Task: estimate the r2SCAN result for tetragonal Ni4Zn8In (No. 139).
Answer: C_abs/V of a small sphere in water (400–700 nm) 15 μm²/μm³ and C_abs/V of a small sphere in water (700–1350 nm) 5.1 μm²/μm³

Q: What does r2SCAN give for L21 Pd2MnIn?
A: The C_abs/V of a small sphere in water (400–700 nm) is 29 μm²/μm³ and the C_abs/V of a small sphere in water (700–1350 nm) is 5.4 μm²/μm³.

Task: estimate the r2SCAN result for La2Ni3Rh (R-3m).
Answer: C_abs/V of a small sphere in water (400–700 nm) 11 μm²/μm³ and C_abs/V of a small sphere in water (700–1350 nm) 3.8 μm²/μm³

Q: What does r2SCAN give for cubic ordered Ta0.4375Nb0.5625 (No. 221)?
A: The C_abs/V of a small sphere in water (400–700 nm) is 15 μm²/μm³ and the C_abs/V of a small sphere in water (700–1350 nm) is 4.3 μm²/μm³.

Task: estimate the r2SCAN result for tetragonal ZrWRh6 (No. 123).
Answer: C_abs/V of a small sphere in water (400–700 nm) 7.4 μm²/μm³ and C_abs/V of a small sphere in water (700–1350 nm) 2.7 μm²/μm³

Task: estimate the r2SCAN result for tetragonal Ca5Ag2Zn (No. 140).
Answer: C_abs/V of a small sphere in water (400–700 nm) 52 μm²/μm³ and C_abs/V of a small sphere in water (700–1350 nm) 4.4 μm²/μm³

Q: What does r2SCAN give for Zr6RhGa (R-3)?
A: The C_abs/V of a small sphere in water (400–700 nm) is 14 μm²/μm³ and the C_abs/V of a small sphere in water (700–1350 nm) is 3.5 μm²/μm³.

Task: estimate the r2SCAN result for hexagonal SrGaGe (No. 187).
Answer: C_abs/V of a small sphere in water (400–700 nm) 13 μm²/μm³ and C_abs/V of a small sphere in water (700–1350 nm) 13 μm²/μm³

Q: What does r2SCAN give for orthorhombic Ti3SiC (No. 63)?
A: The C_abs/V of a small sphere in water (400–700 nm) is 14 μm²/μm³ and the C_abs/V of a small sphere in water (700–1350 nm) is 6.1 μm²/μm³.

Task: estimate the r2SCAN result for orthorhombic Mg6Pd5Bi (No. 71).
Answer: C_abs/V of a small sphere in water (400–700 nm) 22 μm²/μm³ and C_abs/V of a small sphere in water (700–1350 nm) 4.0 μm²/μm³

Q: What does r2SCAN give for orthorhombic CaMgAuIn (No. 36)?
A: The C_abs/V of a small sphere in water (400–700 nm) is 16 μm²/μm³ and the C_abs/V of a small sphere in water (700–1350 nm) is 6.0 μm²/μm³.

Task: estimate the r2SCAN+rVV10 result for monoclinic SnIrSe4 (No. 12).
Answer: C_abs/V of a small sphere in water (400–700 nm) 7.0 μm²/μm³ and C_abs/V of a small sphere in water (700–1350 nm) 7.9 μm²/μm³

Task: estimate the r2SCAN+rVV10 result for orthorhombic LaSe2S (No. 63).
Answer: C_abs/V of a small sphere in water (400–700 nm) 39 μm²/μm³ and C_abs/V of a small sphere in water (700–1350 nm) 0.79 μm²/μm³

Task: estimate the r2SCAN result for cubic Y4RhIn (No. 216).
Answer: C_abs/V of a small sphere in water (400–700 nm) 16 μm²/μm³ and C_abs/V of a small sphere in water (700–1350 nm) 6.1 μm²/μm³

Task: estimate the r2SCAN result for orthorhombic Ni8GaAs2 (No. 71).
Answer: C_abs/V of a small sphere in water (400–700 nm) 21 μm²/μm³ and C_abs/V of a small sphere in water (700–1350 nm) 4.4 μm²/μm³

Q: What does r2SCAN give for hexagonal ScAuZn4 (No. 191)?
A: The C_abs/V of a small sphere in water (400–700 nm) is 16 μm²/μm³ and the C_abs/V of a small sphere in water (700–1350 nm) is 4.0 μm²/μm³.

Task: estimate the r2SCAN result for La2YPd4Sn3 (P-4m2).
Answer: C_abs/V of a small sphere in water (400–700 nm) 20 μm²/μm³ and C_abs/V of a small sphere in water (700–1350 nm) 7.1 μm²/μm³

Task: estimate the r2SCAN+rVV10 result for monoclinic La3Sc2Se7 (No. 12).
Answer: C_abs/V of a small sphere in water (400–700 nm) 2.5 μm²/μm³ and C_abs/V of a small sphere in water (700–1350 nm) 4.0 μm²/μm³

Q: What does r2SCAN give for orthorhombic Sc5HfCu6 (No. 65)?
A: The C_abs/V of a small sphere in water (400–700 nm) is 25 μm²/μm³ and the C_abs/V of a small sphere in water (700–1350 nm) is 8.9 μm²/μm³.

Task: estimate the r2SCAN result for BaInGa2 (Pnma).
Answer: C_abs/V of a small sphere in water (400–700 nm) 14 μm²/μm³ and C_abs/V of a small sphere in water (700–1350 nm) 4.4 μm²/μm³

Task: estimate the r2SCAN result for orthorhombic Sc2CuSe (No. 63).
Answer: C_abs/V of a small sphere in water (400–700 nm) 24 μm²/μm³ and C_abs/V of a small sphere in water (700–1350 nm) 9.0 μm²/μm³

Q: What does r2SCAN give for In2Ga (I4/mcm)?
A: The C_abs/V of a small sphere in water (400–700 nm) is 3.9 μm²/μm³ and the C_abs/V of a small sphere in water (700–1350 nm) is 1.1 μm²/μm³.

Q: What does r2SCAN give for orthorhombic La5Pd (No. 65)?
A: The C_abs/V of a small sphere in water (400–700 nm) is 18 μm²/μm³ and the C_abs/V of a small sphere in water (700–1350 nm) is 3.8 μm²/μm³.

Q: What does r2SCAN give for monoclinic La2Ir2In (No. 15)?
A: The C_abs/V of a small sphere in water (400–700 nm) is 13 μm²/μm³ and the C_abs/V of a small sphere in water (700–1350 nm) is 4.9 μm²/μm³.

Task: estimate the r2SCAN result for monoclinic BaAg2Zn3 (No. 12).
Answer: C_abs/V of a small sphere in water (400–700 nm) 23 μm²/μm³ and C_abs/V of a small sphere in water (700–1350 nm) 3.6 μm²/μm³

Q: What does r2SCAN give for monoclinic Sc6As2TeS3 (No. 12)?
A: The C_abs/V of a small sphere in water (400–700 nm) is 16 μm²/μm³ and the C_abs/V of a small sphere in water (700–1350 nm) is 17 μm²/μm³.

Q: What does r2SCAN give for monoclinic Ag2Au3In2 (No. 12)?
A: The C_abs/V of a small sphere in water (400–700 nm) is 15 μm²/μm³ and the C_abs/V of a small sphere in water (700–1350 nm) is 2.3 μm²/μm³.

Task: estimate the r2SCAN result for tetragonal LiThPdGe2 (No. 119).
Answer: C_abs/V of a small sphere in water (400–700 nm) 13 μm²/μm³ and C_abs/V of a small sphere in water (700–1350 nm) 5.7 μm²/μm³

Task: estimate the r2SCAN result for Y2Ru2Zn2C (C2/m).
Answer: C_abs/V of a small sphere in water (400–700 nm) 16 μm²/μm³ and C_abs/V of a small sphere in water (700–1350 nm) 6.0 μm²/μm³

Task: estimate the r2SCAN result for DyPdAs (Pnma).
Answer: C_abs/V of a small sphere in water (400–700 nm) 11 μm²/μm³ and C_abs/V of a small sphere in water (700–1350 nm) 2.8 μm²/μm³

Task: estimate the r2SCAN result for orthorhombic Sc2Pt4InSi (No. 38).
Answer: C_abs/V of a small sphere in water (400–700 nm) 14 μm²/μm³ and C_abs/V of a small sphere in water (700–1350 nm) 5.0 μm²/μm³

Task: estimate the r2SCAN result for orthorhombic CaLaPt2Zn4 (No. 38).
Answer: C_abs/V of a small sphere in water (400–700 nm) 19 μm²/μm³ and C_abs/V of a small sphere in water (700–1350 nm) 5.2 μm²/μm³